Simulation summary

BaAu2GaGe [I-4m2]
functional: r2SCAN
DOS(E_F) (with SOC): 0.44 per eV per atom

Sb1 Se2 [C2/m]
functional: HSE06 + SOC
thermopower S (undoped, T = 600 K): -198 uV/K
thermopower S (undoped, T = 900 K): -132 uV/K

Cr1 O8 P2 Rb1 [P-3]
functional: r²SCAN+U
calculated E_gap: 0.0 eV

Nb1 S3 Te1 W1 [P3m1]
functional: HSE06+D3(BJ)
heat of formation: -0.9 eV/atom

Cr1 Hf3 O32 Sr24 [P4/mmm]
functional: r2SCAN
modulus of rigidity (G): 59 GPa
Young's modulus of elasticity: 147 GPa

C, Mo migration by the interstitial mechanism, diamond-cubic, charge 0
functional: HSE06
remark: At the highest saddle the closed shell isn't the lowest electronic state
barrier to long-range migration in 3D: 4.31 eV

SrRh6Sn3Si [P-6m2]
functional: r2SCAN
principal EFG component V_zz at the Si site: 0.99 ×10²¹ V/m²
electric field gradient asymmetry η at the silicon nucleus: 0.00

Cu1 Ga1 La2 Se5 [Cmc21], antisite Ga on the Cu sublattice
functional: r²SCAN+rVV10 with HSE06 band edges
remark: further charges may be stable
ZPL (h⁺ capture at q = +1): 0.96 eV
lattice relaxation energy for hole capture by the +1 charge state: 0.30 eV
mean phonon energy E_ph for capture of a hole by the +1 charge state: 18 meV
HR factor S, lower limit (h⁺ capture, charge state +1): 16.5
classical hole capture barrier (q = +1): 0.36 eV
free-to-bound emission peak (radiative hole capture, initial q = +1): 0.66 eV

Fe1 Pt1 Zr4 [P4/mcc]
functional: r²SCAN + SOC
MAE density: -0.67 MJ/m³
total spin magnetisation (μ₀M_spin): 0.15 T

Ni2 Pt1 Ru1 Si2 [P4mm]
functional: PBEsol
calculated E_gap: 0.0 eV

α-FeP4 [P21/c], (001) surface, ending in half a plane of P over P, 2 P and Fe
functional: r2SCAN
surface energy per unit area: 1.7 J/m2

Ca4 In3 Zn1 [P4/mmm]
functional: r2SCAN
principal EFG component V_zz at the Zn site: 1.67 ×10²¹ V/m²
electric field gradient asymmetry η at the zinc nucleus: 0.00
unsigned quadrupole coupling constant (QCC) of Zn: 4.91 MHz
Zn NQR frequency ν_NQR (highest line): 1.47 MHz

F1 S2 Sn1 Sr1 [P4/nmm]
functional: r2SCAN
visible light transmittance of a 10 nm film: 71 %
width of the photon-energy range with hyperbolic dispersion: 1.08 eV
⟨ε_2^inter⟩ (800–2500 nm): 0.65

Ba1 N3 Ni1 [C2/m]
functional: HSE06
high-frequency dielectric constant: 5.84
optical refractive index: 2.42
birefringence: 1.136
below-bandgap Fresnel reflectance: 0.172
electronic polarizability: 14.1 Å³ per formula unit

chalcopyrite silver aluminium diselenide [I-42d], -0.8% uniaxial strain along [110]
functional: PET-OMat-S (machine-learned potential)
strain energy: 0.231 meV/atom
uniaxial stress (+ tensile, − compressive): -0.396 GPa

(100) Gd1 O4 Sr2 surface [Pbam], 12.2 Å film
functional: HSE06
maximum atom-resolved spin moment: 6.837 μB